- TlAgSnF6 (space group P312): DFT-r2SCAN avg. Bader charge (Tl) 0.94 e, avg. Bader charge (Ag) 0.80 e, avg. Bader charge (Sn) 2.82 e, avg. Bader charge (F) -0.76 e